Computed values

Pnma GeS (100)/I-42d CuBS2 (110) junction | r²SCAN+rVV10 | work of separation 0.34 J/m² | shortest distance across 3.29 Å | interface dipole 0.12 eV